hexagonal In1 N3 Sc4 (P6₃/mmc, no. 194) by r²SCAN -> permittivity at 633 nm (ε1) -0.03, permittivity at 633 nm (ε2) 7.7
monoclinic Se1 Si2 Te1 (012) (Pm, no. 6) by r²SCAN+rVV10 -> surface energy 0.4 J/m²
Nb₂CS₂ contact to 1L-ZrS₂ by r²SCAN+rVV10 with HSE06 band edges (remark: this method failed a lab check: a barrier's change between two contacts, against spectra) -> electron barrier 0.674 eV, hole barrier 1.312 eV
orthorhombic F2 O3 W1 Zn1 (Cmcm, no. 63), interstitial H (Hᵢ) by r²SCAN with HSE06 band edges -> emission width at 300 K (hole capture at charge 0) 0.72 eV
CrAl (P4/nmm) by r²SCAN -> colour CIELAB (L*) 77, colour CIELAB (a*) 0.00, colour CIELAB (b*) -2, colour CIELAB (C*) 3
FrNiVF6 (Imma) by HSE -> sizes of the largest moments within atomic spheres (Ni) 1.76 μB, sizes of the largest moments within atomic spheres (V) 1.53 μB
MnCu4In (P63mc), neutral Cu-on-Mn antisite, 36-atom cell by r²SCAN -> mean outward shift of the defect site's first shell of neighbours -0.014 Å, largest shift of a host atom 0.075 Å
orthorhombic Bi1 In1 Pd1 (Cmcm, no. 63) by r²SCAN+rVV10 -> states at the Fermi level 0.38 per eV per atom
monoclinic As1 Ba1 K1 S4 (P2₁/m, no. 11) by r²SCAN+rVV10 -> electron mass (along b) 0.50 m_e, electron mass (at 3° from [10−1]) 1.2 m_e, electron mass (at 20° from [101]) 2.7 m_e
orthorhombic Ge1 Pt1 U1 (Imm2, no. 44) by r²SCAN -> interband ε2 (0.5 eV) 62, interband ε2 (0.75 eV) 37, interband ε2 (1 eV) 29, interband ε2 (1.25 eV) 24, interband ε2 (1.5 eV) 24, interband ε2 (2 eV) 21
tetragonal Br1 F1 Ra1 (P4/nmm, no. 129) by r²SCAN+rVV10 -> volume 27 Å³ per atom
hexagonal Hf6 Pt1 Sb2 (P-62m, no. 189) by r²SCAN -> states at Fermi level with spin-orbit coupling 0.49 per eV per atom
tetragonal Co3 Ni1 Rh4 (I4/mmm, no. 139) by r²SCAN -> absorption of a small sphere in water (400 to 700 nm) 10 μm²/μm³, absorption of a small sphere in water (700 to 1350 nm) 3.2 μm²/μm³
tetragonal N5 Ti4 (I4/m, no. 87) by r²SCAN -> resistivity rise at 300 K 0.41 % per K, resistivity at 77 K 10 μΩ cm, resistivity of 8nm wire along best of three axes at 300 K 80 μΩ cm, current weighted mean free path at 300 K 2.9 nm, Drude lifetime at 300 K 5.1 fs, electronic thermal conductivity by Wiedemann Franz at 300 K 9.6 W/(m K)
amorphous silicon aluminum oxynitride (Al/(Si+Al) = 0.11, N/(N+O) = 0.35) by r²SCAN+rVV10 (remark: a learned potential made the glass) -> mean Born charge (Al) 2.74 e, mean Born charge (N) -2.13 e, mean Born charge (O) -1.78 e, mean Born charge (Si) 3.20 e
KCuZrS3 (Cmcm), K vacancy, in the growth that favours it most by r²SCAN with HSE06 band edges -> formation energy with Fermi level in mid gap -0.28 eV
Fe5Ni6Ge (P4/mmm) by r²SCAN -> largest atomic moment 3.00 μB, magnetisation 1.537 T, size of the spin polarisation at Fermi level 59 %, lead of parallel spins over the best other order 29 meV per magnetic atom
antifluorite Li₂S (Fm-3m, no. 225) by TPSS -> calculated band gap 3.4 eV
tetragonal Fe1 Ge5 Mn2 (P-4n2, no. 118) by r²SCAN -> electrons per atom (filled shells, Mn 3d) 5.9, band centre from the Fermi level (filled shells, Mn 3d) -2.51 eV, electrons per atom (filled shells, Fe 3d) 6.9, band centre from the Fermi level (filled shells, Fe 3d) -2.75 eV, electrons per atom (filled shells, Ge 4s) 1.5, band centre from the Fermi level (filled shells, Ge 4s) -8.93 eV
orthorhombic Ba1 Bi2 Pd1 (Cmcm, no. 63) by PET-MAD-S 1.6 (machine-learned potential) -> bulk modulus 51 GPa
rhombohedral Ag1 Lu1 S1 Se1 (R-3m, no. 166) by r²SCAN+D4 -> volume 22 Å³ per atom
amorphous Sn–O (33.3 at.% Sn and 66.7 at.% O), N replacing O (N_O) by HSE (remark: this method missed its lab check; a learned potential made the glass; often inside a band) -> standard deviation over sites of the vertical level above valence band (charge 0 to -1) 0.09 eV
triclinic N3 Sr1 W1 (P1, no. 1), valence-band holes by r²SCAN + SOC (remark: The undoped crystal's own electrons and holes change the coefficient by 10 μV/K or more up to 10¹⁸ per cm³ at 900 K, and the second set's often at heavier doping and lower temperature too. Those values hang on the gap, and on giving electrons and holes the same relaxation time. r2SCAN usually makes a gap too narrow. HSE06 gives these bands a gap of 1.92 eV) -> highest power factor over relaxation time (300 K) 18 ×10¹⁰ W/(m K² s), highest power factor over relaxation time (600 K) 25 ×10¹⁰ W/(m K² s), highest power factor over relaxation time (900 K) 24 ×10¹⁰ W/(m K² s)
tetragonal F10 K4 O1 Ru2 (I4/mmm, no. 139) by r²SCAN -> mean Bader charge (K) 0.91 e, mean Bader charge (Ru) 2.04 e, mean Bader charge (O) -0.83 e, mean Bader charge (F) -0.69 e
cubic O1 Rh2 Sn1 Ti3 (Fd-3m, no. 227) by GGA-PBEsol -> energy of formation -1.3 eV per atom
cubic AlAs(110) covered by pyroxene-type BiGaO₃(001) by r²SCAN+rVV10 -> work of separation 1.44 J/m², shortest distance across 1.78 Å, interface dipole -0.542 eV
monoclinic ZrO₂, complex formed by Al replacing Zr and Si replacing Zr (Al_Zr–Si_Zr) by r²SCAN -> binding energy (positive if they attract) (Al_Zr(0) + Si_Zr(0) → Al_Zr–Si_Zr(0)) 1.04 eV, binding energy (positive if they attract) (Al_Zr(-1) + Si_Zr(0) → Al_Zr–Si_Zr(-1)) 0.87 eV
ScHfAu6 (C2/m) by r²SCAN -> colour CIELAB (L*) 73, colour CIELAB (a*) 5, colour CIELAB (b*) 6, colour CIELAB (C*) 8
triclinic As2 Ba1 Cd1 O7 (P-1, no. 2) by r²SCAN -> electrons per atom (filled shells, Ba 5p) 5.9, band centre from the valence band top (filled shells, Ba 5p) -9.89 eV, electrons per atom (filled shells, Cd 4d) 9.9, band centre from the valence band top (filled shells, Cd 4d) -5.82 eV, electrons per atom (filled shells, As 4s) 0.5, band centre from the valence band top (filled shells, As 4s) -8.20 eV
rhombohedral Ba1 Cu3 Si1 (R3m, no. 160) by HSE12s -> lowest optical phonon at the zone centre (negative if imaginary) 35.02 cm⁻¹
amorphous Co75B25 by r²SCAN (remark: a learned potential made the glass; this method failed its lab check) -> vibrational thermal conductivity at 300 K 0.94 W/(m K)
triclinic Au4 Cu5 (P-1, no. 2) by r²SCAN -> permittivity at 633 nm (ε1) -9.2, permittivity at 633 nm (ε2) 8.6